With r²SCAN, we obtain for LaScMgZn in P4mm, no. 99 a R(450 nm) of 60 %, a R(550 nm) of 62 %, a R(633 nm) of 63 % and a R(650 nm) of 63 %.
With r²SCAN, we obtain for MoAlSi in Fdd2 a R(450 nm) of 41 %, a R(550 nm) of 46 %, a R(633 nm) of 51 % and a R(650 nm) of 52 %.
Calculations on YGa3Al2 in C2/c with r²SCAN yield a R(450 nm) of 68 %, a R(550 nm) of 68 %, a R(633 nm) of 69 % and a R(650 nm) of 69 %.
Calculations on AgZn5Al in C2/c with r²SCAN yield a R(450 nm) of 77 %, a R(550 nm) of 75 %, a R(633 nm) of 74 % and a R(650 nm) of 73 %.
With r²SCAN, we obtain for MgNiAl4 in Cmcm, no. 63 a R(450 nm) of 71 %, a R(550 nm) of 69 %, a R(633 nm) of 69 % and a R(650 nm) of 69 %.
Calculations on HfTiNbPd in P4mm, no. 99 with r²SCAN yield a R(450 nm) of 50 %, a R(550 nm) of 61 %, a R(633 nm) of 63 % and a R(650 nm) of 64 %.
Calculations on Ti2Pd4Au3 in C2/m with r²SCAN yield a R(450 nm) of 57 %, a R(550 nm) of 56 %, a R(633 nm) of 54 % and a R(650 nm) of 54 %.
With r²SCAN, we obtain for V8C2N in C2/m, no. 12 a R(450 nm) of 56 %, a R(550 nm) of 56 %, a R(633 nm) of 56 % and a R(650 nm) of 57 %.
Calculations on YCoIrB2 in I-4m2, no. 119 with r²SCAN yield a R(450 nm) of 41 %, a R(550 nm) of 44 %, a R(633 nm) of 45 % and a R(650 nm) of 46 %.
With r²SCAN, we obtain for YCu2Si2 in P4/nmm a R(450 nm) of 54 %, a R(550 nm) of 50 %, a R(633 nm) of 49 % and a R(650 nm) of 50 %.
Calculations on Zr6Sn2P in P-62m, no. 189 with r²SCAN yield a R(450 nm) of 42 %, a R(550 nm) of 49 %, a R(633 nm) of 59 % and a R(650 nm) of 60 %.
Calculations on YAgIn in Pnma, no. 62 with r²SCAN yield a R(450 nm) of 39 %, a R(550 nm) of 44 %, a R(633 nm) of 50 % and a R(650 nm) of 52 %.